DFT results

1. amorphous HfAl2O5, Nb on Al's site, mean over sites: r²SCAN (remark: the same calculation in HSE06 failed its lab check; a learned potential made the glass) (2+/+) charge transition level above the VBM 2.48 eV, (+/0) charge transition level above the VBM 3.32 eV, (0/−) charge transition level above the VBM 3.91 eV
2. La₄N₂Se₃ [C2/c], substitutional carbon on the nitrogen site (C_{N}): HSE (3+/2+) charge transition level above the VBM 1.58 eV, (3+/2+) charge transition level below the CBM 0.81 eV
3. Ba₃Te₂O₉ [P6₃/mmc], substitutional antimony on the tellurium site (Sb_{Te}): DD-RSH-CAM (remark: further charges may be stable) (0/−) charge transition level above the VBM 2.42 eV, (0/−) charge transition level below the CBM 3.89 eV
4. PbTiO₃ [C2/c], hydrogen in an interstitial position (Hᵢ): DD-RSH-CAM (+/0) charge transition level above the VBM 3.65 eV, (0/−) charge transition level above the VBM 3.96 eV
5. CdZnO₂ [Pna2₁], vacancy on the oxygen sublattice (V_{O}), 4a (0.06, 0.61, 0.36): r2SCAN with HSE06 band edges (remark: further charges may be stable) (2+/0) charge transition level above the VBM 1.22 eV, (2+/0) charge transition level below the CBM 0.38 eV
6. α-Al2O3 [R-3c], Cl on O's site next to a vacancy of O: PBE0 (3+/2+) charge transition level above the VBM 3.71 eV, (2+/+) charge transition level above the VBM 3.93 eV, (+/0) charge transition level above the VBM 7.03 eV
7. BeAs₂ [C2/c], substitutional tellurium on the arsenic site (Te_{As}), site (0.24, 0.31, 0.25), multiplicity 8, Wyckoff letter f: r2SCAN with HSE06 band edges (+/0) charge transition level above the VBM 0.98 eV, (+/0) charge transition level below the CBM 0.03 eV
8. BPS4 [I222], F on S's site: DD-RSH-CAM (+/0) charge transition level above the VBM 1.53 eV, (+/0) charge transition level below the CBM 2.42 eV, (0/−) charge transition level above the VBM 2.13 eV, (0/−) charge transition level below the CBM 1.82 eV
9. CaMg₃GeN₄ [Cm], hydrogen in an interstitial position (Hᵢ): r2SCAN with HSE06 band edges (remark: further charges may be stable) (+/−) charge transition level above the VBM 2.03 eV, (+/−) charge transition level below the CBM 0.29 eV
10. GeSi₂O₆ [C2/c], substitutional nitrogen on the oxygen site (N_{O}), site (0.11, 0.3, 0.15), multiplicity 8, Wyckoff letter f: HSE (remark: further charges may be stable) (0/−) charge transition level above the VBM 3.54 eV, (0/−) charge transition level below the CBM 3.09 eV
11. Ag2BeSiS4 [I-4], S vacancy: HSE (remark: further charges may be stable) (2+/0) charge transition level above the VBM 0.80 eV, (2+/0) charge transition level below the CBM 2.58 eV, (0/−) charge transition level above the VBM 2.87 eV, (0/−) charge transition level below the CBM 0.51 eV, (−/2−) charge transition level above the VBM 3.05 eV, (−/2−) charge transition level below the CBM 0.34 eV
12. Ca5Ge3O11 [P-1], Sb on Ge's site, site 2i at 0.21 0.21 0.02: HSE (+/−) charge transition level above the VBM 3.23 eV, (+/−) charge transition level below the CBM 1.96 eV